{"compound": "Cu2SnS2Se", "space_group": "Cmc2_1", "method": "r2SCAN", "cell volume [Å³]": 504.9, "number of formula units Z": 4}
{"compound": "Ga(CO3)F", "space_group": "I4/m", "method": "r2SCAN+rVV10", "volume of the conventional unit cell (Z = 8) [Å³]": 616.3}
{"compound": "NaMn2F6", "space_group": "C2", "method": "r2SCAN+U", "conventional cell volume [Å³]": 223.4, "number of formula units Z": 2, "volume per atom [Å³]": 12.41}
{"compound": "BaSrTl4O4", "space_group": "P2/m", "method": "r2SCAN+D3(BJ)", "unit cell volume [Å³]": 215.2, "number of formula units Z": 1, "volume per atom [Å³]": 21.52}
{"compound": "Ba6SnSiO10", "space_group": "I-42m", "method": "PBEsol", "unit cell volume [Å³]": 617.1, "number of formula units Z": 2, "volume per atom [Å³]": 17.14}
{"compound": "AuNiSb", "space_group": "F-43m", "method": "MS2", "volume of the unit cell [Å³]": 212.8, "number of atoms in the cell": 12}
{"compound": "RuNi3Si8", "space_group": "Cmmm", "method": "GFN1-xTB (tight binding)", "unit-cell volume (24 atoms) [Å³]": 364.9, "volume per atom [Å³]": 15.20}
{"compound": "PtCu2", "space_group": "Fm-3m", "method": "SCAN", "unit cell volume [Å³]": 185.2, "number of formula units Z": 4}
{"compound": "Hg3Te2IBr", "space_group": "C2/m", "method": "r2SCAN+rVV10", "cell volume V [Å³]": 1856, "number of formula units Z": 8}
{"compound": "Hf2Zr8CuAu", "space_group": "I4/mmm", "method": "r2SCAN", "volume of the conventional unit cell [Å³]": 519.7, "number of atoms in the cell": 24, "volume per atom [Å³]": 21.66}
{"compound": "ZrTi2NbN4", "space_group": "P4/mmm", "method": "SevenNet-0 (machine-learned potential)", "unit cell volume [Å³]": 86.12, "number of atoms in the cell": 8}
{"compound": "chalcopyrite LiInSe2", "space_group": "I-42d", "method": "PBEsol", "conventional cell volume [Å³]": 412.9, "number of atoms in the cell": 16, "volume per atom [Å³]": 25.81}
{"compound": "Mn3Se2S4", "space_group": "P3m1", "method": "r2SCAN+rVV10", "volume of the conventional unit cell [Å³]": 172.5, "number of atoms in the cell": 9, "volume per atom [Å³]": 19.17}
{"compound": "Li7NbN4", "space_group": "I-42m", "method": "r2SCAN", "unit cell volume (Z = 2) [Å³]": 236.4}
{"compound": "Ca2CdO3", "space_group": "P-3m1", "method": "MACE-MPA-0 (machine-learned potential)", "unit cell volume [Å³]": 83.42, "number of atoms in the cell": 6, "volume per atom [Å³]": 13.90}
{"compound": "AgCu3Al3", "space_group": "R3m", "method": "r2SCAN", "cell volume V (hexagonal axes, 21 atoms) [Å³]": 298.4}